Simulation summary

1. Co₂O₃ (#12): DFT-r2SCAN shear strain γ at the maximum of the stress–strain curve 35 %, theoretical shear strength of the (001) planes in the a direction 29.1 GPa